Simulation summary

Task: estimate the DFT (r2SCAN) result for Bi3O5 (C2/m, monoclinic).
Answer: light transmittance τv of a 10 nm layer 85 %, energy width ΔE of the hyperbolic window 0.99 eV and mean imaginary part of the interband dielectric function from 800 to 2500 nm 0.10